When a neutral Sr vacancy in SrAuAl4Ge2 (R-3m) (32-atom cell) is calculated with BLYP, the DOS within ~0.4 eV of E_F is 0.281 states/eV per atom. When C₁₀H₁₅ClN₄O₂S (#2) is calculated with r2SCAN+rVV10, the H–O nearest-neighbor distance is 0.98 angstrom, the H–N nearest-neighbor distance is 1.03 angstrom, the C–H nearest-neighbor distance is 1.08 angstrom, the C–N nearest-neighbor distance is 1.29 angstrom, the C–O nearest-neighbor distance is 1.33 angstrom and the C–C nearest-neighbor distance is 1.38 angstrom.